Computed values

SiC [P3m1] by r²SCAN -> m_h* (Fröhlich model) 1.3 m₀, Fröhlich effective mass for electrons 0.40 m₀
CdMgTe2 [P3m1, trigonal] by r²SCAN -> m_h* (Fröhlich model) 0.74 m₀, Fröhlich effective mass for electrons 0.15 m₀
chalcopyrite silver gallium disulfide [I-42d, tetragonal] by r²SCAN -> m_h* (Fröhlich model) 0.83 m₀, Fröhlich effective mass for electrons 0.18 m₀
Ga7BN8 [Cm, monoclinic] by r²SCAN -> m_h* (Fröhlich model) 1.5 m₀, Fröhlich effective mass for electrons 0.23 m₀
Th3P4 [I-43d] by r²SCAN -> m_h* (Fröhlich model) 0.83 m₀, Fröhlich effective mass for electrons 0.31 m₀
MgCN2 [R-3m] by r²SCAN -> m_h* (Fröhlich model) 1.5 m₀, Fröhlich effective mass for electrons 1.0 m₀